First-principles data

When CoSi2Bi in P2_1/c is calculated with r2SCAN+rVV10, the E_f is -0.26 eV per atom.
We ran r2SCAN+U shifted to the HSE06 gap on Mn3Ti3Sb2O16 in P1 and found that its zero-frequency electronic refractive index is 2.19, its ion-clamped dielectric constant is 4.78, its real part of the complex refractive index at 589 nm is 2.31, its static electronic birefringence is 0.191, its birefringence (λ = 589 nm) is 0.222 and its direct-transition absorption onset at α = 1 × 10⁴ cm⁻¹ is 2.33 eV.
We ran HSE06 hybrid DFT on Sr2RhIr3As4 in P-4m2 and found that its largest sphere-integrated Rh moment magnitude is 0.39 μ_B and its largest sphere-integrated Ir moment magnitude is 0.22 μ_B.
When C on N's site in Y3ONS2 in C2/m is calculated with r2SCAN with HSE06 band edges, the ZPL for capture of a valence-band hole (initial charge state -1) is 1.86 eV, the E_rel (h⁺ capture at q = -1) is 0.56 eV, the average phonon energy ⟨ħω⟩ for hole trapping at a defect of charge -1 is 43 meV, the lower bound on the electron–phonon coupling strength (Huang–Rhys S) for hole capture at defect charge -1 is 13.2, the classical barrier height Eb for nonradiative h⁺ capture at q = -1 is 0.75 eV and the vertical emission energy for radiative hole capture by the -1 state is 1.30 eV.
We ran RPBE on the (110) surface of NiIr2 in Immm (remark: on (110), next to Ir) and found that its E_ads(dissociated H2, adjacent fragments, RPBE) is -0.67 eV.
We ran r2SCAN meta-GGA on Sc3ZrPt2 in Pmc2_1 and found that its elastic tensor component C11 is 161 GPa, its elastic tensor component C12 is 89.2 GPa, its elastic tensor component C13 is 78.6 GPa, its elastic tensor component C22 is 174 GPa, its elastic tensor component C23 is 79.6 GPa and its elastic tensor component C33 is 132 GPa.
We ran r2SCAN+rVV10 with HSE06 band edges on a HfTe2(0001) [P-3m1]/GeTe(11-20) [R3m] Schottky contact (remark: this method failed a lab check: a barrier's change between two metals on one substrate) and found that its n-type barrier height is 0.70 eV.
We ran r2SCAN meta-GGA on La3Zn4Si4 in Immm and found that its elastic tensor component C44 is 70.8 GPa, its elastic tensor component C55 is 75.2 GPa and its elastic tensor component C66 is 63.3 GPa.
When CoPt9Al2 in P4/mmm is calculated with r2SCAN meta-GGA, the Co-site μ_spin magnitude (incl. SOC) is 2.40 μ_B and the net spin moment μS from a spin-orbit calculation is 3.46 μB per formula unit.
When a HgCdTe2(001) [P-4m2] [zincblende (100)]/InSb(100) [F-43m] stack is calculated with r2SCAN+rVV10, the smallest atom-to-atom distance between the two slabs is 2.76 Å.
We ran r2SCAN meta-GGA on Ta4GeB in P4/mcc and found that its principal plasma energy ratio ħω_p,mid/ħω_p,max is 0.61, its solar absorptance of a flat surface is 45 %, its T_vis (daylight, 10 nm thick film) is 19 %, its plasmonic quality factor −ε1/ε2 at 633 nm is 0.00, its 633 nm reflectivity is 54 % and its variation of reflectance R with polarisation at 633 nm is 1 points.
We ran HSE06 hybrid DFT on 3R-CuAlO2 (+3% uniaxial strain along [1-100]) (remark: doubtful: the result may have an error that comes from the set-up or the analysis) and found that its calculated smallest direct gap is 4.003 eV and its uniaxial stress σ (positive in tension) is 7.413 GPa.